Calculated properties

LDA run on Sr₂OTe (P4/nmm) finished: hole effective mass (harmonic mean over directions) = 0.586 m0
HSE06 run on CsPbCoH₆ (Cm) (remark: doubtful) finished: hole effective mass (harmonic mean over directions) = 1.305 m0
r²SCAN run on K₃AgCl₄ (Cmmm) (remark: doubtful) finished: hole effective mass (harmonic mean over directions) = 4.667 m0
PBEsol run on BaCa₂S₃ (P-3m1) finished: hole effective mass (harmonic mean over directions) = 0.501 m0, G_Hill = 34.08 GPa, modulus of elasticity (Hill average) = 84.72 GPa, elastic constant C11 = 94.51 GPa, elastic constant C12 = 30.13 GPa
HSE06 run on Rb₂K₃AgO₂Te (Pmm2) (remark: doubtful) finished: hole effective mass (harmonic mean over directions) = 1.817 m0
PBEsol run on Pm2O3 (P-3m1) (remark: 4f levels left out) finished: hole effective mass (harmonic mean over directions) = 0.944 m0
MVS run on Ga₅Al₃Te₃Se₅ (P3m1), at a pressure of 0.5 GPa finished: hole effective mass (harmonic mean over directions) = 0.404 m0
r²SCAN+D4 run on Rb₂TeS₂F₄ (C2/m) (remark: doubtful) finished: hole effective mass (harmonic mean over directions) = 2.742 m0
PBEsol run on YZnPO (C2/m) finished: hole effective mass (harmonic mean over directions) = 0.341 m0
LDA run on CHP₅O₃ (Cc) (remark: doubtful) finished: hole effective mass (harmonic mean over directions) = 1.449 m0
r²SCAN+D3(BJ) run on zinc telluride (ZnTe) (P-3m1) finished: hole effective mass (harmonic mean over directions) = 0.321 m0 [experimental value: ZnTe (F-43m): hole mass 0.65 m_e (298 K)]
r²SCAN run on RbLiSnCl6 (P312) (remark: doubtful) finished: hole effective mass (harmonic mean over directions) = 5.647 m0
r²SCAN+D3(BJ) run on ZrMo₂Se₈ (P-3m1) finished: hole effective mass (harmonic mean over directions) = 0.504 m0
PBEsol run on InF3 (R-3c), -1% biaxial strain in the (0001) plane finished: hole effective mass (harmonic mean over directions) = 2.892 m0
r²SCAN run on LiVTe₂ (P6₃/mmc) finished: hole effective mass (harmonic mean over directions) = 1.456 m0, G_Hill = 34.02 GPa, modulus of elasticity (Hill average) = 83.55 GPa, elastic constant C11 = 108.2 GPa, elastic constant C12 = 30.44 GPa
r²SCAN run on Ga₃N₂As (R32) finished: hole effective mass (harmonic mean over directions) = 1.818 m0